DFT results

CaYFeO4 in No. 36 was studied in r2SCAN+U, where its density equals 4.77 g/cm³ and its energy above competing phases equals 72 meV/atom.

LaMg4Zn2 in Pnnm was studied in DFT (r2SCAN), where its density equals 3.87 g/cm³, its energy above competing phases equals 18 meV/atom, its cohesive energy equals 2.15 eV/atom and its states at Fermi level equals 0.50 per eV per atom.